First-principles data

According to GGA-PBE, 4H-carborundum has a unit cell volume (Z = 4) of 84.37 Å³ and a volume per atom of 10.55 Å³.
At the SevenNet-l3i5 (machine-learned potential) level, BaSr2Zr3O9 (space group P4/mmm) shows a unit cell volume of 224.9 Å³ and a number of atoms in the cell of 15.
At the LDA level, HfZr2N3 (space group I4/mmm) shows a unit cell volume of 136.5 Å³ and a number of formula units Z of 2.
At the r²SCAN level, LaCl3 (space group P63/mmc) shows a unit cell volume (8 atoms) of 197.0 Å³.